Calculated properties

Formula; Space group; Functional; Magnetic moment per atom [Bohr magnetons per atom]
Na₃UN₃; #140; r²SCAN; 0.00
LuMoGe; I4/mmm; r²SCAN; 0.00